Q: What does r²SCAN give for monoclinic AsFO4Th [C2/m]?
A: The CV at 50 K is 29.4 J/(mol K), the CV at 100 K is 67.2 J/(mol K), the CV at 200 K is 112.0 J/(mol K), the CV at 298 K is 134.4 J/(mol K), the CV at 600 K is 160.3 J/(mol K) and the CV at 1000 K is 168.7 J/(mol K).

Task: estimate the r²SCAN result for monoclinic Ag3Au4Mg2 [C2/m].
Answer: energy above the convex hull 14 meV/atom, cohesive energy of the solid 3.17 eV/atom, density of states at the Fermi level 0.24 per eV per atom, unrenormalised electronic heat capacity coefficient 5.04 mJ/(mol K²), density 12.36 g cm⁻³ and energy of formation including the spin-orbit interaction -0.313 eV/atom

Task: estimate the r²SCAN result for orthorhombic pentacopper silicide (Cu5Si) [Cmmm].
Answer: CV at 50 K 34.2 J/(mol K), CV at 100 K 89.4 J/(mol K), CV at 200 K 129.0 J/(mol K), CV at 298 K 139.8 J/(mol K), CV at 600 K 147.0 J/(mol K) and CV at 1000 K 148.8 J/(mol K)

Q: What does r²SCAN give for orthorhombic AlHfV [Imma]?
A: The energy above the convex hull is 16 meV/atom, the cohesive energy of the solid is 5.21 eV/atom, the density of states at the Fermi level is 0.77 per eV per atom, the unrenormalised electronic heat capacity coefficient is 5.46 mJ/(mol K²), the density is 8.16 g cm⁻³ and the energy of formation including the spin-orbit interaction is -0.342 eV/atom.

Q: What does r²SCAN give for tetragonal Au5Ca4Sr [P4/mmm]?
A: The energy above the convex hull is 46 meV/atom, the cohesive energy of the solid is 3.52 eV/atom, the density of states at the Fermi level is 0.66 per eV per atom, the unrenormalised electronic heat capacity coefficient is 15.5 mJ/(mol K²), the density is 8.46 g cm⁻³ and the energy of formation including the spin-orbit interaction is -0.804 eV/atom.

Q: What does r2SCAN+rVV10 give for orthorhombic CrInSe3 [Pnma]?
A: The CV at 50 K is 40.5 J/(mol K), the CV at 100 K is 81.0 J/(mol K), the CV at 200 K is 110.0 J/(mol K), the CV at 298 K is 117.5 J/(mol K), the CV at 600 K is 123.0 J/(mol K) and the CV at 1000 K is 124.0 J/(mol K).

Q: What does r²SCAN give for La3Pd2Ag3 [Cmcm]?
A: The energy above the convex hull is 31 meV/atom, the cohesive energy of the solid is 4.11 eV/atom, the density of states at the Fermi level is 0.55 per eV per atom, the unrenormalised electronic heat capacity coefficient is 10.24 mJ/(mol K²) and the density is 8.12 g cm⁻³.

Q: What does r2SCAN+rVV10 give for non-crystalline Si20Ge8.6Mg7.1O64.3 (remark: a learned potential made the glass)?
A: The phonon contribution to the entropy at 300 K is 1.89 k_B per atom and the vibrational zero-point energy is 93.3 meV/atom.

Task: estimate the PBEsol+DMFT result for hexagonal Ga3Ir2RhZr3 [P-62m].
Answer: Sommerfeld parameter γ 10.341 mJ/(mol K²)

Q: What does PBEsol+DMFT give for rhombohedral Al2Co2Ti [R3m] (-2% strain applied along the [0001] axis)?
A: The Sommerfeld parameter γ is 24.340 mJ/(mol K²).

Q: What does r²SCAN give for VMnRuSi [F-43m]?
A: The energy above the convex hull is 3 meV/atom, the cohesive energy of the solid is 5.26 eV/atom, the density of states at the Fermi level is 0.16 per eV per atom, the unrenormalised electronic heat capacity coefficient is 1.48 mJ/(mol K²) and the density is 8.16 g cm⁻³.

Q: What does r²SCAN give for Sr4Pd3Sn [Pmm2]?
A: The energy above the convex hull is 78 meV/atom, the cohesive energy of the solid is 3.46 eV/atom, the density of states at the Fermi level is 0.54 per eV per atom, the unrenormalised electronic heat capacity coefficient is 10.08 mJ/(mol K²), the density is 5.52 g cm⁻³ and the energy of formation including the spin-orbit interaction is -0.609 eV/atom.

Task: estimate the r2SCAN+rVV10, harmonic result for orthorhombic BCsLi2S3 [Pnma].
Answer: highest phonon frequency from r2SCAN with van der Waals corrections 902 cm^-1, lattice vibrational entropy at T = 298 K calculated with vdW-corrected r2SCAN 197.4 J/(mol K) and frequency of the most unstable phonon mode in r2SCAN with van der Waals corrections (negative, or 0 if none is unstable) 0 cm^-1

Task: estimate the r2SCAN+U result for triclinic BNiO5Rh [P-1].
Answer: energy above the convex hull 146 meV/atom, density of states at the Fermi level 0.25 per eV per atom, unrenormalised electronic heat capacity coefficient 4.72 mJ/(mol K²) and density 5.56 g cm⁻³

Task: estimate the PBEsol+DMFT result for monoclinic Ca2GaIrRh [C2].
Answer: Sommerfeld parameter γ 4.610 mJ/(mol K²)

Q: What does PBEsol+DMFT give for hexagonal Ni4PtSr [P-6m2]?
A: The Sommerfeld parameter γ is 57.738 mJ/(mol K²).